Hf3ZrMn2GaSb2 (No. 38) / PBEsol (remark: not the ground state) / unit cell volume: 356.6 Å³ / number of formula units Z: 2